Ca2CoWO6 (space group #14) by r2SCAN+U → mean linear thermal expansion at 300 K 9.6 ppm/K, mean linear thermal expansion from 300 to 1000 K 10.9 ppm/K, fully quasi harmonic thermal expansion at 300 K 10.0 ppm/K, mean Gruneisen parameter at 300 K 1.56, thermal pressure at 300 K 4.3 MPa/K, zero point swelling 0.76 % of volume
β-aluminum titanate (space group #63) by DFT-r2SCAN → mean linear thermal expansion at 300 K 6.9 ppm/K, fully quasi harmonic thermal expansion at 300 K 7.5 ppm/K, mean Gruneisen parameter at 300 K 1.46, thermal pressure at 300 K 4.0 MPa/K, zero point swelling 0.88 % of volume, volume at 300 K 10.27 Å³/atom; vs observed: linear thermal expansion coefficient = 1 10⁻⁶/K (303 to 873 K, technical ceramic, not fully dense)
MnScO3 (space group P63cm) by r2SCAN+U → mean linear thermal expansion at 300 K 7.3 ppm/K, mean linear thermal expansion from 300 to 1000 K 8.9 ppm/K, fully quasi harmonic thermal expansion at 300 K 7.5 ppm/K, mean Gruneisen parameter at 300 K 1.39, thermal pressure at 300 K 4.0 MPa/K, zero point swelling 0.80 % of volume
LaPt2B (space group #180) by DFT-r2SCAN → mean linear thermal expansion at 300 K 9.4 ppm/K, mean linear thermal expansion from 300 to 1000 K 9.9 ppm/K, fully quasi harmonic thermal expansion at 300 K 10.3 ppm/K, electrons part of thermal expansion -0.1 ppm/K, mean Gruneisen parameter at 300 K 1.77, thermal pressure at 300 K 3.7 MPa/K